Simulation summary

DFT-r2SCAN gives Ba4O3F2 in C2/m, No. 12 (300 K) a percentage ratio of third-order to harmonic forces under classical thermal sampling of 21, a Γ_4ph as a percentage of Γ_total for heat-carrying phonons of 14 and a percentage of lattice thermal conductivity from wave-like tunnelling of 16.

DFT-r2SCAN gives Pd6AlIn in Fm-3m, No. 225 (SL with (m, n) = (1, 1)) an atomic volume of 15.3 Å³/atom.

DFT-r2SCAN gives Ti2FeNiRh2Al2 in P-4m2, No. 115 an elastic tensor component C11 of 317 GPa, an elastic tensor component C12 of 87.9 GPa, an elastic tensor component C13 of 140 GPa, an elastic tensor component C33 of 298 GPa, an elastic tensor component C44 of 111 GPa and an elastic tensor component C66 of 10.8 GPa.

r²SCAN + SOC gives CsRb2InP2 in Ibam, No. 72 a VB spin splitting of 0.00 meV, a linear-in-k valence-band spin-splitting parameter of 0.00 eV Å, a spin-splitting energy ΔE (CB) of 0.00 meV and a conduction-band spin-splitting constant α of 0.00 eV Å.

DFT-HSE06 predicts that LiAgInF6 in P42nm has a highest Ag on-site moment magnitude within atom-centered spheres of 0.65 μ_B.

DFT-r2SCAN predicts that Mg3NiPd12 in P4/mmm, No. 123 has an atomic volume of 14.9 Å³/atom.

DFT-r2SCAN gives TiMn2As4 in C2/m, No. 12 a heat of formation of -0.47 eV per atom.

DFT-r2SCAN gives Zr2Ti2Co2In5 in P2/m, No. 10 a ρλ product along the least favorable axis of 97.3 ×10⁻¹⁶ Ω m².

DFT-r2SCAN gives a Na substitutional on Mg in Mg2Pb5Se7 in P-1, No. 2 (1/4 substitution) a unit cell dimension a of 4.218 Å, a b-axis length of 7.355 Å, a c of 12.83 Å, an average distance from the dopant site to its 6 nearest neighbors of 3.017 Å and a relative change in mean atomic volume of 0.331 %.

r²SCAN+U shifted to the HSE06 gap predicts that vanadyl difluoride in Cc, No. 9 has a n(589 nm) at 36° from the a axis of 1.68, a n (E ∥ b, λ = 589 nm) of 1.98 and a n(589 nm) at 37° from c of 2.07.

DFT-r2SCAN predicts that Ba3Ti3O6(BO3)2 in P-62m has a Ba 5p orbital occupancy per atom of 5.9, a band center ε_5p − E_VBM of occupied Ba states of -10.80 eV, a Ti 3d orbital occupancy per atom of 2.0, a band center ε_3d − E_VBM of occupied Ti states of -3.17 eV, a B 2p orbital occupancy per atom of 1.1 and a band center ε_2p − E_VBM of occupied B states of -4.66 eV.

DFT-r2SCAN predicts that Na2Cu2PuSe4 in C2/m, No. 12 has an abs(m_spin) on Pu (SOC) of 4.15 μ_B.